First-principles data

compound, space group, functional, result
rhombohedral LaIr3, R-3m, vdW-DF-cx, net moment 0.00 μB/formula unit
orthorhombic Cs2CoMnS4, Fddd, r²SCAN+rVV10, total magnetic moment 0.00 μB per formula unit
trigonal PtMoS4, P312, r²SCAN+rVV10, total magnetic moment 0.00 μB/formula unit
Hf2Co12P7, P-6, r²SCAN, net moment 7.23 μB/formula unit